Within r²SCAN with HSE06 band edges, Zn vacancy in ZnInAlO4 (Cmcm) (in the growth that favours it most) is found to have a formation energy with the Fermi level at midgap of 2.92 eV.